DFT results

Cs$_2$K$_2$ZnSb$_2$ (R$\bar{3}$m), element: Zn; r2SCAN+rVV10; principal EFG component V$_{zz}$ at Zn: -14.63 10²¹ V/m²; field-gradient asymmetry (V$_{xx}$ − V$_{yy}$)/V$_{zz}$ at the Zn nucleus: 0.00; ⁶⁷Zn quadrupolar coupling constant (C$_Q$): 43.16 MHz; frequency of the uppermost NQR line of zinc-67: 12.95 MHz